DFT results

| Compound | Space group | Theory | Ni 3d PDOS per atom integrated over occupied states | Mean energy of the filled nickel 3d states measured from the Fermi level [eV] | Pt 5d PDOS per atom integrated over occupied states | Mean energy of the filled platinum 5d states measured from the Fermi level [eV] |
|---|---|---|---|---|---|---|
| orthorhombic PtNi2 | No. 63 | DFT (r2SCAN) | 8.8 | -2.12 | 9.0 | -3.96 |